First-principles data

According to revPBE0, Cu₄Si₂Te₃Se₃ (P1, no. 1) has a calculated band gap of 1.88 eV.

At the r2SCAN+SOC level, a neutral Sr vacancy defect (VSr) (14-fold site) in Sr-Ca-Zn compound Sr₃CaZn₂ (P4/mmm, no. 123) (24-atom cell, from the pure elements) shows a defect formation energy of 2.09 eV.

At the r²SCAN level, rhodium germanide (Rh₇Ge) (Fm3̄m, no. 225) shows an energy of formation of -0.14 eV per atom.

At the r2SCAN+rVV10 level, C₈H₁₃NO₆ (P2₁, no. 4) shows an electron mass (along b) of 9.9 m_e.